DFT results

When holes in magnesite (MgCO3) is calculated with r2SCAN + SOC, the S at carrier concentration 1e+18 cm⁻³ and T = 300 K is 829 uV/K, the S at carrier concentration 1e+19 cm⁻³ and T = 300 K is 630 uV/K, the S at carrier concentration 1e+20 cm⁻³ and T = 300 K is 432 uV/K and the S at carrier concentration 1e+21 cm⁻³ and T = 300 K is 235 uV/K.
When holes in Tl3BSe3 (space group #11) is calculated with r2SCAN + SOC (remark: The undoped crystal's own electrons and holes change the coefficient by 10 μV/K or more up to 10¹⁸ per cm³ at 900 K, and the second set's often at heavier doping and lower temperature too. Those values hang on the gap, and on giving electrons and holes the same relaxation time. r2SCAN usually makes a gap too narrow. HSE06 gives these bands a gap of 1.10 eV), the S at carrier concentration 1e+18 cm⁻³ and T = 300 K is 481 uV/K, the S at carrier concentration 1e+19 cm⁻³ and T = 300 K is 285 uV/K, the S at carrier concentration 1e+20 cm⁻³ and T = 300 K is 109 uV/K and the S at carrier concentration 1e+21 cm⁻³ and T = 300 K is 36 uV/K.
When holes in GaZnAgSe3 (space group #8) is calculated with HSE06 + SOC, the S at carrier concentration 1e+18 cm⁻³ and T = 300 K is 573 uV/K, the S at carrier concentration 1e+19 cm⁻³ and T = 300 K is 375 uV/K, the S at carrier concentration 1e+20 cm⁻³ and T = 300 K is 178 uV/K and the S at carrier concentration 1e+21 cm⁻³ and T = 300 K is 31 uV/K.
We ran HSE06 + SOC on holes in CaIn2P2 (space group R-3m) and found that its S at carrier concentration 1e+18 cm⁻³ and T = 300 K is 367 uV/K, its S at carrier concentration 1e+19 cm⁻³ and T = 300 K is 179 uV/K and its S at carrier concentration 1e+20 cm⁻³ and T = 300 K is 51 uV/K.
We ran r2SCAN + SOC on negative charge carriers (e⁻) in GaSr2GeN (space group #11) (remark: The undoped crystal's own electrons and holes change the coefficient by 10 μV/K or more up to 10¹⁸ per cm³ at 300 K, up to 10²⁰ at 600 K and up to 10²⁰ at 900 K, and the second set's often at heavier doping and lower temperature too. Those values, of which some even have their sign reversed, hang on the gap, and on giving electrons and holes the same relaxation time. r2SCAN usually makes a gap too narrow. HSE06 gives these bands a gap of 0.50 eV) and found that its S at carrier concentration 1e+18 cm⁻³ and T = 300 K is -292 uV/K, its S at carrier concentration 1e+19 cm⁻³ and T = 300 K is -335 uV/K, its S at carrier concentration 1e+20 cm⁻³ and T = 300 K is -151 uV/K and its S at carrier concentration 1e+21 cm⁻³ and T = 300 K is -37 uV/K.
We ran r2SCAN + SOC on holes in TaLaCa2N4 (space group #31) and found that its S at carrier concentration 1e+18 cm⁻³ and T = 300 K is 640 uV/K, its S at carrier concentration 1e+19 cm⁻³ and T = 300 K is 442 uV/K, its S at carrier concentration 1e+20 cm⁻³ and T = 300 K is 246 uV/K and its S at carrier concentration 1e+21 cm⁻³ and T = 300 K is 82 uV/K.
We ran r2SCAN + SOC on electrons in Ag2ZnSiO4 (space group I-4) (remark: The undoped crystal's own electrons and holes change the coefficient by 10 μV/K or more up to 10¹⁸ per cm³ at 900 K, and the second set's often at heavier doping and lower temperature too. Those values hang on the gap, and on giving electrons and holes the same relaxation time. r2SCAN usually makes a gap too narrow. HSE06 gives these bands a gap of 2.06 eV) and found that its S at carrier concentration 1e+18 cm⁻³ and T = 300 K is -352 uV/K, its S at carrier concentration 1e+19 cm⁻³ and T = 300 K is -167 uV/K and its S at carrier concentration 1e+20 cm⁻³ and T = 300 K is -48 uV/K.
When holes in YScAs2O8 (space group #119) is calculated with HSE06 + SOC, the S at carrier concentration 1e+18 cm⁻³ and T = 300 K is 720 uV/K, the S at carrier concentration 1e+19 cm⁻³ and T = 300 K is 522 uV/K, the S at carrier concentration 1e+20 cm⁻³ and T = 300 K is 328 uV/K and the S at carrier concentration 1e+21 cm⁻³ and T = 300 K is 161 uV/K.
When holes in GaY3O6 (space group #36) is calculated with r2SCAN + SOC, the S at carrier concentration 1e+18 cm⁻³ and T = 300 K is 667 uV/K, the S at carrier concentration 1e+19 cm⁻³ and T = 300 K is 469 uV/K, the S at carrier concentration 1e+20 cm⁻³ and T = 300 K is 271 uV/K and the S at carrier concentration 1e+21 cm⁻³ and T = 300 K is 80 uV/K.
When negative charge carriers (e⁻) in BiLiF4 (space group #88) is calculated with r2SCAN + SOC (remark: The electrons are so heavy that they may hop rather than move in bands, which the calculation assumes), the S at carrier concentration 1e+18 cm⁻³ and T = 300 K is -767 uV/K, the S at carrier concentration 1e+19 cm⁻³ and T = 300 K is -568 uV/K, the S at carrier concentration 1e+20 cm⁻³ and T = 300 K is -370 uV/K and the S at carrier concentration 1e+21 cm⁻³ and T = 300 K is -174 uV/K.
We ran r2SCAN + SOC on holes in ordered Hg0.5Cd0.5Te (space group #156) (remark: The undoped crystal's own electrons and holes change the coefficient by 10 μV/K or more up to 10¹⁹ per cm³ at 300 K, up to 10¹⁹ at 600 K and up to 10²⁰ at 900 K, and the second set's often at heavier doping and lower temperature too. Those values, of which some even have their sign reversed, hang on the gap, and on giving electrons and holes the same relaxation time. r2SCAN usually makes a gap too narrow. HSE06 gives these bands a gap of 0.34 eV) and found that its S at carrier concentration 1e+18 cm⁻³ and T = 300 K is 22 uV/K, its S at carrier concentration 1e+19 cm⁻³ and T = 300 K is 202 uV/K, its S at carrier concentration 1e+20 cm⁻³ and T = 300 K is 101 uV/K and its S at carrier concentration 1e+21 cm⁻³ and T = 300 K is 25 uV/K.
When electrons in orthorhombic GeS (space group Pnma) is calculated with HSE06 + SOC, the S at carrier concentration 1e+18 cm⁻³ and T = 300 K is -574 uV/K, the S at carrier concentration 1e+19 cm⁻³ and T = 300 K is -377 uV/K, the S at carrier concentration 1e+20 cm⁻³ and T = 300 K is -193 uV/K and the S at carrier concentration 1e+21 cm⁻³ and T = 300 K is -49 uV/K.